hexagonal dilithium peroxide was studied in BLYP+D3(BJ), where its unit cell volume (8 atoms) equals 62.79 Å³.